Computed values

Compound & Space group & Functional & Remark & Result \\
\hline
triclinic C$_{14}$H$_6$Ag$_2$N$_2$O$_{10}$U & P-1 & r2SCAN+rVV10 & - & cell volume V (70 atoms) 772.1 Å³ \\
orthorhombic V$_3$Pd$_6$CuAg$_2$ & Cmmm & BEEF-vdW & - & cell volume V (Z = 2) 366.6 Å³ \\
hexagonal FeGa$_6$Si$_2$ & P-62m & r2SCAN meta-GGA & - & cell volume V (9 atoms) 142.8 Å³ \\
monoclinic Bi$_2$Co$_2$O$_5$ & Pc & r2SCAN+U+rVV10 & - & cell volume V 254.9 Å³; number of atoms in the cell 18 \\
hexagonal hafnium(IV) selenide & P6$_3$/mmc & optB88-vdW & - & cell volume V 154.8 Å³; number of atoms in the cell 6 \\
tetragonal FeGa$_2$Te$_4$ & P-42m & PET-OMat-S (machine-learned potential) & not the ground state & cell volume V (7 atoms) 218.0 Å³ \\
orthorhombic ZrRh & Cmcm & BLYP & - & cell volume V (Z = 8) 306.2 Å³ \\
tetragonal Rb$_2$B$_{11}$C & P4mm & r2SCAN meta-GGA & - & cell volume V 149.9 Å³; number of atoms in the cell 14; volume per atom 10.71 Å³ \\
monoclinic MgZn$_3$O$_4$ & Pm & SevenNet-l3i5 (machine-learned potential) & - & cell volume V 98.97 Å³; number of formula units Z 1 \\
CMo2 & P-3m1 & OFR2 & - & cell volume V 37.22 Å³; number of atoms in the cell 3 \\
tetragonal germanium disulphide & P4$_1$2$_1$2 & r2SCAN-L & - & cell volume V 284.2 Å³; number of atoms in the cell 12 \\
tetragonal Rb$_2$ZnSnSe$_4$ & I-42m & r2SCAN meta-GGA & - & cell volume V (Z = 2) 475.4 Å³ \\
KBaF3 & Pm-3m & AM05 & - & cell volume V (Z = 1) 101.8 Å³ \\
La2Ga2Si & C2/m & r2SCAN meta-GGA & - & cell volume V (20 atoms) 498.0 Å³ \\
monoclinic MgZr$_2$Au$_6$ & C2/m & r2SCAN meta-GGA & - & cell volume V (18 atoms) 333.0 Å³; volume per atom 18.50 Å³ \\
tetragonal ZrVTe$_8$ & P422 & PET-OMat-S (machine-learned potential) & - & cell volume V (Z = 1) 309.4 Å³; volume per atom 30.94 Å³ \\